Hf2ON2 (Ibca)
functional: r2SCAN meta-GGA
magnetic moment: 0.00 μB per formula unit

Ti3Ni12Ga (P-6m2)
functional: DFT (PBE)
magnetic moment: 0.00 μB per formula unit